Simulation summary

Within r2SCAN+rVV10, CaPdBi2 (space group P4/nmm, No. 129) is found to have a lightness in the CIE L*a*b* color space of 85, an a* (CIELAB colour) of -3, a CIELAB b* (+ yellow, − blue) of 24 and a C*ab of 24.

Within r²SCAN, BaPd2BiAs (space group P21/m, No. 11) is found to have a lightness in the CIE L*a*b* color space of 72, an a* (CIELAB colour) of 7, a CIELAB b* (+ yellow, − blue) of 18 and a C*ab of 19.

indium(I) selenide (space group Cmcm, No. 63) was studied in r2SCAN+rVV10, where its lightness in the CIE L*a*b* color space equals 79, its a* (CIELAB colour) equals -1, its CIELAB b* (+ yellow, − blue) equals 1 and its C*ab equals 1.

YPdSn2 (space group P4/nmm, No. 129) was studied in r²SCAN, where its lightness in the CIE L*a*b* color space equals 78, its a* (CIELAB colour) equals 0.00, its CIELAB b* (+ yellow, − blue) equals 0.00 and its C*ab equals 0.00.